Simulation summary

r²SCAN run on AgBaTeF in P4/nmm finished: cell volume V (Z = 2) = 200.6 Å³
r2SCAN+D4 run on LiCl in P63mc finished: cell volume V = 80.69 Å³, number of atoms in the cell = 4
r²SCAN run on SrCuZn2 in R-3m finished: cell volume V (hexagonal axes) = 259.4 Å³, number of formula units Z = 3
PET-OMat-S (machine-learned potential) run on CoPt3Ni3 in Imm2 finished: cell volume V (14 atoms) = 182.8 Å³
LDA run on tetragonal AuPt in P4/mmm, #123 finished: cell volume V (2 atoms) = 31.49 Å³
HSE06 run on triclinic Li2BeC2O6 in P1, #1 finished: cell volume V (Z = 1) = 106.5 Å³
HSE06 run on cubic Sn4BN3 in Pm-3m, #221 finished: cell volume V = 109.9 Å³, number of formula units Z = 1, volume per atom = 13.73 Å³
r2SCAN+SOC run on monoclinic LaSrF5 in C2/c, #15 finished: cell volume V (Z = 4) = 422.1 Å³, volume per atom = 15.07 Å³
r²SCAN run on rhombohedral YBa2RbS4 in R-3m, #166 finished: cell volume V (hexagonal axes) = 746.4 Å³, number of formula units Z = 3
LDA run on hexagonal Al3CoIr2Ti3 in P-62m, #189 finished: cell volume V = 126.6 Å³, number of atoms in the cell = 9
rev-vdW-DF2 run on trigonal Ga2B4N5P in P3m1, #156 finished: cell volume V = 138.6 Å³, number of atoms in the cell = 12
MACE-MPA-0 (machine-learned potential) run on monoclinic InTlRb2Br4 in P2/m, #10 finished: cell volume V (8 atoms) = 325.4 Å³